Computed values

Within r2SCAN+rVV10, SrSnO2 (Pmmn) is found to have an E above hull of 187 meV/atom, an E_coh per atom of 4.97 eV/atom, a mass density of 4.82 g cm⁻³ and a ΔHf (incl. SOC) of -2.187 eV/atom. CdSnSbP (Cc) was studied in r2SCAN+rVV10, where its E above hull equals 20 meV/atom, its E_coh per atom equals 2.87 eV/atom, its mass density equals 5.42 g cm⁻³ and its ΔHf (incl. SOC) equals -0.087 eV/atom.